Computed values

r²SCAN predicts that trigonal Al3NP2 (space group P3m1) has a unit-cell volume (Z = 1) of 101.1 Å³. GGA-PBEsol predicts that orthorhombic InHg2AgSe2S2 (space group Fmm2) has a conventional cell volume (32 atoms) of 842.9 Å³. r²SCAN predicts that hexagonal Ru3Mo (space group P6_3/mmc) has a unit-cell volume of 111.8 Å³ and a number of formula units Z of 2. GGA-PBE gives CsCl-type AlIr a cell volume V of 27.55 Å³, a number of formula units Z of 1 and a volume per atom of 13.77 Å³. r2SCAN+rVV10 gives hexagonal Bi2Mn2Ra2O (space group P6_3/mmc) a cell volume V (14 atoms) of 419.7 Å³. PET-OMAD-S (machine-learned potential) predicts that beta-V2H (space group C2/m) has a unit cell volume of 55.76 Å³, a number of atoms in the cell of 6 and a volume per atom of 9.294 Å³. r2SCAN+rVV10 gives cubic Cs3Sb a unit cell volume (16 atoms) of 749.4 Å³. HSE gives tetragonal ordered SrS0.2Se0.8 (space group I4/mmm) a volume of the conventional unit cell (20 atoms) of 603.3 Å³ and a volume per atom of 30.16 Å³. HSE gives tetragonal Cu2KSbSe4 (space group I-42m) a unit cell volume (Z = 2) of 428.6 Å³. GGA-PBEsol gives tetragonal CuBa2HgO4 (space group P4/mmm) a volume of the conventional unit cell (Z = 1) of 142.1 Å³ and a volume per atom of 17.77 Å³. LDA predicts that tetragonal ordered Ge0.2Si0.8C (space group I-4) has a unit cell volume of 206.7 Å³, a number of atoms in the cell of 20 and a volume per atom of 10.34 Å³. r2SCAN+rVV10 gives MnFeSe2 (space group P42/nmc) a unit-cell volume (8 atoms) of 177.1 Å³. revTPSS predicts that orthorhombic Cs2SO4 (space group Pnma) has a volume of the unit cell of 583.8 Å³ and a number of formula units Z of 4. r²SCAN predicts that Na3(SeO4)F (space group P-43m) has a cell volume V of 124.8 Å³ and a number of formula units Z of 1. r2SCAN+rVV10 gives monoclinic Fe3CrAs3 (space group C2/m) a conventional cell volume of 2099 Å³, a number of formula units Z of 20 and a volume per atom of 14.99 Å³. revPBE+D3 predicts that monoclinic KSi2P3 (space group C2/c) has a unit cell volume (Z = 16) of 2078 Å³. r²SCAN predicts that monoclinic Al4In2N3As3 (space group Cm) has a conventional cell volume of 419.0 Å³ and a number of atoms in the cell of 24. r²SCAN gives cubic Na4Zn3As3O12Cl (space group P-43n) a unit cell volume of 771.4 Å³ and a number of atoms in the cell of 46. r²SCAN predicts that tetragonal Mg2BaSb2 (space group I4/mmm) has a unit cell volume of 309.7 Å³, a number of atoms in the cell of 10 and a volume per atom of 30.97 Å³. GGA-PBEsol gives orthorhombic NbTiSi4 (space group Amm2) a unit cell volume of 171.1 Å³ and a number of atoms in the cell of 12. r2SCAN+rVV10 gives bcc Cr a conventional cell volume of 22.47 Å³, a number of atoms in the cell of 2 and a volume per atom of 11.24 Å³. r²SCAN predicts that hexagonal Hf2N2Te (space group P6_3/mmc) has a unit cell volume (10 atoms) of 163.1 Å³. LDA gives cubic Fe2TiC (space group Fm-3m) a conventional cell volume (16 atoms) of 146.6 Å³. Stillinger-Weber (force field) gives rhombohedral Cd5S3SeTe (space group R3m) a volume of the unit cell (hexagonal axes) of 811.1 Å³, a number of formula units Z of 3 and a volume per atom of 27.04 Å³. r²SCAN gives monoclinic Zn2Zr3 (space group C2/m) a unit cell volume of 390.4 Å³ and a number of atoms in the cell of 20. PBE+U predicts that TbNiO3 (space group Pnma) has a cell volume V of 220.8 Å³, a number of formula units Z of 4 and a volume per atom of 11.04 Å³. HSEsol gives monoclinic Pb3BiP3O12 (space group Cc) a unit-cell volume of 1108 Å³ and a number of formula units Z of 4. GGA-PBEsol gives cubic Lu4NO3 (space group Pm-3m) a cell volume V (Z = 1) of 100.8 Å³. MACE-MPA-0 (machine-learned potential) gives monoclinic PdCo4 (space group C2/m) a cell volume of 119.8 Å³ and a number of formula units Z of 2. PET-MAD-S 1.6+D3(BJ) (machine-learned potential) predicts that rhombohedral Zn3Cd2S4Se (space group R3m) has a conventional cell volume (hexagonal axes) of 662.5 Å³ and a number of atoms in the cell of 30. PET-MAD-S 1.6 (machine-learned potential) gives rhombohedral Mg2SnPb2S5 (space group R3m) a conventional cell volume (hexagonal axes) of 679.0 Å³ and a number of formula units Z of 3. LDA predicts that tetragonal GeS2 (space group I4/mcm) has a conventional cell volume of 216.4 Å³ and a number of atoms in the cell of 12.